First-principles data

r2SCAN+U gives trigonal NiGeSbO6 (P-31c, no. 163) a S_vib at 50 K of 7.2 J/(mol K), a S_vib at 100 K of 33.3 J/(mol K), a S_vib at 200 K of 96.3 J/(mol K), a S_vib at 298 K of 154.8 J/(mol K), a S_vib at 600 K of 287.1 J/(mol K) and a S_vib at 1000 K of 396.0 J/(mol K).
r2SCAN gives monoclinic BaO6 (C2/c, no. 15) a S_vib at 50 K of 34.3 J/(mol K), a S_vib at 100 K of 88.2 J/(mol K), a S_vib at 200 K of 170.8 J/(mol K), a S_vib at 298 K of 226.1 J/(mol K), a S_vib at 600 K of 332.5 J/(mol K) and a S_vib at 1000 K of 416.5 J/(mol K).
r2SCAN gives rhombohedral BaMg2As2O8 (R-3, no. 148) a S_vib at 50 K of 20 J/(mol K), a S_vib at 100 K of 65 J/(mol K), a S_vib at 200 K of 162 J/(mol K), a S_vib at 298 K of 247 J/(mol K), a S_vib at 600 K of 434 J/(mol K) and a S_vib at 1000 K of 590 J/(mol K).
r2SCAN gives Pb2CdTeO6 (C2/c) a S_vib at 50 K of 38 J/(mol K), a S_vib at 100 K of 98 J/(mol K), a S_vib at 200 K of 197 J/(mol K), a S_vib at 298 K of 273 J/(mol K), a S_vib at 600 K of 429 J/(mol K) and a S_vib at 1000 K of 552 J/(mol K).
r2SCAN+rVV10 predicts that cubic Ca4P2Te (Fd-3m, no. 227) has a S_vib at 50 K of 28.7 J/(mol K), a S_vib at 100 K of 81.2 J/(mol K), a S_vib at 200 K of 172.2 J/(mol K), a S_vib at 298 K of 234.5 J/(mol K), a S_vib at 600 K of 352.1 J/(mol K) and a S_vib at 1000 K of 440.3 J/(mol K).
r2SCAN gives α-CsHF2 (I4/mcm) a S_vib at 50 K of 26.4 J/(mol K), a S_vib at 100 K of 59.6 J/(mol K), a S_vib at 200 K of 102.4 J/(mol K), a S_vib at 298 K of 129.6 J/(mol K), a S_vib at 600 K of 184.0 J/(mol K) and a S_vib at 1000 K of 229.6 J/(mol K). When it is measured, the standard entropy is 135 J/(mol K) (298 K).
r2SCAN+U gives trigonal RhMnTeO6 (P-31c, no. 163) a S_vib at 50 K of 8.1 J/(mol K), a S_vib at 100 K of 34.2 J/(mol K), a S_vib at 200 K of 99.0 J/(mol K), a S_vib at 298 K of 159.3 J/(mol K), a S_vib at 600 K of 292.5 J/(mol K) and a S_vib at 1000 K of 401.4 J/(mol K).
r2SCAN+rVV10 gives tetragonal InBaGeF (P4/nmm, no. 129) a S_vib at 50 K of 22.8 J/(mol K), a S_vib at 100 K of 61.6 J/(mol K), a S_vib at 200 K of 118.8 J/(mol K), a S_vib at 298 K of 156.4 J/(mol K), a S_vib at 600 K of 224.4 J/(mol K) and a S_vib at 1000 K of 275.2 J/(mol K).
r2SCAN gives CaGe3 (I4/mmm) a S_vib at 50 K of 19.6 J/(mol K), a S_vib at 100 K of 59.6 J/(mol K), a S_vib at 200 K of 118.4 J/(mol K), a S_vib at 298 K of 156.0 J/(mol K), a S_vib at 600 K of 224.4 J/(mol K) and a S_vib at 1000 K of 275.2 J/(mol K).
r2SCAN predicts that triclinic CaPF7 (P-1, no. 2) has a S_vib at 50 K of 17.1 J/(mol K), a S_vib at 100 K of 52.2 J/(mol K), a S_vib at 200 K of 120.6 J/(mol K), a S_vib at 298 K of 179.1 J/(mol K), a S_vib at 600 K of 310.5 J/(mol K) and a S_vib at 1000 K of 418.5 J/(mol K).
r2SCAN+rVV10 gives BN (P-6m2) a S_vib at 50 K of 0.6 J/(mol K), a S_vib at 100 K of 2.6 J/(mol K), a S_vib at 200 K of 8.0 J/(mol K), a S_vib at 298 K of 14.4 J/(mol K), a S_vib at 600 K of 33.4 J/(mol K) and a S_vib at 1000 K of 53.6 J/(mol K). When BN (phase not stated) is measured, the standard entropy is 14.81 J/(mol K) (298.15 K).
r2SCAN predicts that monoclinic SnZnBi2O6 (P2_1/c, no. 14) has a S_vib at 50 K of 32 J/(mol K), a S_vib at 100 K of 86 J/(mol K), a S_vib at 200 K of 185 J/(mol K), a S_vib at 298 K of 262 J/(mol K), a S_vib at 600 K of 421 J/(mol K) and a S_vib at 1000 K of 544 J/(mol K).